DFT results

Formula & Symmetry & Case & Theory & Density of states within about 0.4 eV of the Fermi energy [states/eV per atom] \\
\hline
TaWS$_3$Se & P3m1 & Cl$_{\mathrm{S}}$ (site 2 of 3), 1 in 12 & rev-vdW-DF2 & 0.351 \\